Calculated properties

According to DFT-r2SCAN, calcium lead fluoride (CaPb2F6) [I4/mmm] has a total spin moment per formula unit of 0.00 μB.
At the r²SCAN+rVV10 level, otavite (CdCO3) shows a total spin moment per formula unit of 0.00 μB.
According to r²SCAN+rVV10, rubidium palladium platinum sulfide (Rb2PdPt2S4) [Fmmm] has a total spin moment per formula unit of 0.00 μB.
At the WC level, intermetallic MnFePt3Ni3 [P4mm] (remark: another spin order may be lower) shows a total spin moment per formula unit of 9.55 μB.
According to DFT-PBEsol, intermetallic MnCo2Ni [I-4m2] (remark: another spin order may be lower) has a total spin moment per formula unit of 3.73 μB.
At the DFT-r2SCAN level, zirconium germanide (ZrGe3) [Cmcm] shows a total spin moment per formula unit of 0.00 μB.
At the DFT-r2SCAN level, LiThAs [I4/mmm] shows a total spin moment per formula unit of 0.00 μB.
At the DFT-r2SCAN level, intermetallic TaCrPd6 [P4/mmm] shows a total spin moment per formula unit of 0.00 μB.